First-principles data

Within r2SCAN, La<sub>3</sub>Si<sub>2</sub>O<sub>8</sub>F (space group C2/c) (at 300 K) is found to have a lattice thermal conductivity along the a axis of 2.0 W/(m·K), a b-direction phonon thermal conductivity k<sub>ph</sub> of 2.3 W/(m·K) and a κ<sub>L</sub> along c of 2.5 W/(m·K).

Within r²SCAN+U, Ni<sub>2</sub>PdF<sub>6</sub> (space group P-31m) is found to have a d<sub>NN</sub>(Ni–F) of 2.00 angstrom and a d<sub>NN</sub>(Pd–F) of 2.19 angstrom.